r2SCAN gives a (111)-oriented surface of Co5NiS8 in F-43m (terminated by a half-occupied layer of Co, with Ni beneath and, on the other side, terminated by a half-occupied layer of Co, with Co and 3 S beneath) an average surface energy of the two slab faces of 1.13 J/m^2 and an isotropic part of the mean tensile surface stress of -0.5 N/m.

r²SCAN+U+rVV10 gives a (021)-oriented surface of Ti2Rb3Cl9 in Cmc21 (Rb2Cl6-terminated, with Ti beneath and, on the other side, Rb-terminated, with Cl beneath) an average surface energy of the two slab faces of 0.25 J/m^2, a lowest empty surface level below the bottom of the conduction band of 0.14 eV and an isotropic part of the mean tensile surface stress of 0.1 N/m.

r2SCAN gives a (011)-oriented surface of ZnIr4B3 in Pmmm (Zn-terminated, with Ir, B, Ir and B beneath and, on the other side, Ir-terminated, with B, Ir, B, Ir and B beneath) an average surface energy of the two slab faces of 2.51 J/m^2 and an isotropic part of the mean tensile surface stress of 1.0 N/m.

r2SCAN predicts that the (101) surface of CaCu4Al8 in I4/mmm (ending in half a plane of Al over Al and Cu2Al2 and, on the other side, ending in half a plane of Al over CaCu2Al2) has an average surface energy of the two slab faces of 1.26 J/m^2 and an isotropic part of the mean tensile surface stress of 1.5 N/m.

r²SCAN+rVV10 predicts that a (021)-oriented surface of InZnF3 in Cmcm (F-terminated, with InF beneath and, on the other side, F-terminated, with Zn beneath) has an average surface energy of the two slab faces of 0.38 J/m^2 and an isotropic part of the mean tensile surface stress of -0.1 N/m.

r2SCAN predicts that a (10-11)-oriented surface of strontium hexagallate in P63/mmc (Sr-terminated, with 2 O, 3 O (out of 5 O), 3 Ga (out of Ga3O2), 2 Ga (out of Ga2O2), GaO4 (out of Ga2O4) and 2 O beneath and, on the other side, terminated by Ga (out of Ga2O4), with 2 O (out of Ga2O2), 2 O (out of Ga3O2), 2 O (out of 5 O) and 2 Ga beneath) has an average surface energy of the two slab faces of 1.81 J/m^2 and an isotropic part of the mean tensile surface stress of 0.2 N/m.

r2SCAN gives a (10-11)-oriented surface of C14 Co2Nb (NbCo-terminated, with Co beneath and, on the other side, Nb-terminated, with 2 Co beneath) an average surface energy of the two slab faces of 2.75 J/m^2 and an isotropic part of the mean tensile surface stress of 2.2 N/m.

r²SCAN+U predicts that the (001) surface of MgFe2O4 in Cmcm (ending in MgO over O and, on the other side, ending in O over Fe) has an average surface energy of the two slab faces of 1.25 J/m^2, an energy of filled surface states above the top of the valence band of 0.58 eV and an isotropic part of the mean tensile surface stress of -2.1 N/m.

r2SCAN gives the (001) surface of La2MgPd4Al3 in P-4m2 (ending in half a plane of Pd over La and, on the other side, ending in half a plane of Pd over MgAl) an average surface energy of the two slab faces of 1.21 J/m^2 and an isotropic part of the mean tensile surface stress of 0.3 N/m.

r2SCAN gives a (110)-oriented surface of Rh5Ta4 in I4/mmm (terminated by 3 Rh, with 2 Ta beneath and, on the other side, terminated by 2 Ta, with Rh beneath) an average surface energy of the two slab faces of 2.83 J/m^2 and an isotropic part of the mean tensile surface stress of 2.2 N/m.

r2SCAN predicts that the (100) surface of Dy4MgRh in F-43m (ending in 2 Rh over 2 Dy and, on the other side, ending in 2 Mg over Dy) has an average surface energy of the two slab faces of 1.16 J/m^2 and an isotropic part of the mean tensile surface stress of 0.4 N/m.

r2SCAN gives a (101)-oriented surface of Sn6Ru4Y in I-42m (Ru-terminated, with Sn beneath) an average surface energy of the two slab faces of 1.53 J/m^2 and an isotropic part of the mean tensile surface stress of 0.1 N/m.

r2SCAN gives a (101)-oriented surface of SnAlZn2Rh4 in P4/mmm (terminated by 2 Zn, with 2 Rh beneath and, on the other side, terminated by 2 Rh, with AlSn beneath) an average surface energy of the two slab faces of 2.12 J/m^2 and an isotropic part of the mean tensile surface stress of 1.8 N/m.

r2SCAN predicts that a (100)-oriented surface of ZnMg2SeS2 in Cmc21 (ZnSe-terminated, with S beneath and, on the other side, S-terminated, with Mg beneath) has an average surface energy of the two slab faces of 0.49 J/m^2 and an isotropic part of the mean tensile surface stress of 0.1 N/m.

r2SCAN gives the (101) surface of Hf2Ag in I4/mmm (ending in Ag over Hf and, on the other side, ending in Hf over Hf) an average surface energy of the two slab faces of 2.09 J/m^2 and an isotropic part of the mean tensile surface stress of 2.0 N/m.

r2SCAN predicts that a (100)-oriented surface of Ga3Fe3Mn2 in Pmmm (Mn2Fe2-terminated, with FeGa3 beneath and, on the other side, FeGa3-terminated, with Mn2Fe2 beneath) has an average surface energy of the two slab faces of 1.94 J/m^2 and an isotropic part of the mean tensile surface stress of 0.9 N/m.

r2SCAN gives a (110)-oriented surface of β-Mn-type Co2Mo3N (Mo-terminated, with Mo2N2 beneath and, on the other side, terminated by 2 Mo, with Co2N beneath) an average surface energy of the two slab faces of 2.90 J/m^2 and an isotropic part of the mean tensile surface stress of 1.8 N/m.

r²SCAN+rVV10 predicts that a (100)-oriented surface of C10H8CoN8O2 in P-1 (N-terminated, with N and 2 C beneath and, on the other side, O2H2-terminated, with H beneath) has an average surface energy of the two slab faces of 0.24 J/m^2, an energy of filled surface states above the top of the valence band of 0.19 eV and an isotropic part of the mean tensile surface stress of 0.1 N/m.

r2SCAN predicts that the (100) surface of BaZn5 in Cmcm (ending in Zn over Zn and Zn and, on the other side, ending in BaZn over Zn) has an average surface energy of the two slab faces of 0.88 J/m^2 and an isotropic part of the mean tensile surface stress of 0.5 N/m.

r²SCAN+rVV10 gives the (110) surface of AgAlTeS in Cc (ending in S over Al and, on the other side, ending in Ag over Te) an average surface energy of the two slab faces of 0.52 J/m^2, an energy of filled surface states above the top of the valence band of 0.14 eV and an isotropic part of the mean tensile surface stress of 0.0 N/m.

r2SCAN gives a (210)-oriented surface of Rh5MnSc2B2 in P4/mbm (Rh2B2-terminated, with Rh beneath and, on the other side, Sc-terminated, with Sc2MnRh3 beneath) an average surface energy of the two slab faces of 2.25 J/m^2 and an isotropic part of the mean tensile surface stress of 1.5 N/m.

r²SCAN+rVV10 gives the (010) surface of Ag2HgSnSe2S2 in Fmm2 (ending in Ag2Se2 over HgSnS2 and, on the other side, ending in HgSnS2 over Ag2Se2) an average surface energy of the two slab faces of 0.55 J/m^2 and an isotropic part of the mean tensile surface stress of 0.8 N/m.

r²SCAN+rVV10 gives the (100) surface of NbSe3 in P21/m (ending in Se over Se, Se and Nb and, on the other side, ending in Se over Se) an average surface energy of the two slab faces of 0.33 J/m^2 and an isotropic part of the mean tensile surface stress of 0.3 N/m.

r²SCAN+U gives a (001)-oriented surface of hulsite (Fe3O5B) (O-terminated, with 2 Fe beneath and, on the other side, terminated by 2 O, with Fe beneath) an average surface energy of the two slab faces of 1.04 J/m^2 and an isotropic part of the mean tensile surface stress of 4.5 N/m.